Task: estimate the r2SCAN result for hexagonal Mg₄Pd₂GeSi (P-6m2).
Answer: states at the Fermi level 0.27 per eV per atom

Q: What does r2SCAN give for SrYAgS3 (Pnma)?
A: The r2SCAN gap without the coupling is 2.11 eV.